| formula | symmetry | case | method | result |
|---|---|---|---|---|
| InCr5S8 | C2/m | - | r2SCAN shifted to the HSE06 gap | zero-frequency electronic refractive index 3.04; ε∞ 9.26; n(589 nm) 3.54; optical birefringence (λ → ∞) 0.165; birefringence Δn at 589 nm 0.263; direct-transition absorption onset at α = 1 × 10⁴ cm⁻¹ 2.36 eV |
| W2TiAlO8 | P-1 | - | r2SCAN+U shifted to the HSE06 gap | zero-frequency electronic refractive index 2.52; ε∞ 6.34; n(589 nm) 2.40; optical birefringence (λ → ∞) 0.141; birefringence Δn at 589 nm 0.289; direct-transition absorption onset at α = 1 × 10⁴ cm⁻¹ 1.39 eV |
| BiLa6O12 | R-3 | (21-31) surface, outermost layer O, subsurface O and 2 O | r²SCAN | work function φ 5.25 eV |
| Bi4TeSe2 | R-3m | - | r2SCAN+D4 | shear modulus 19 GPa; Young's modulus of elasticity 49 GPa |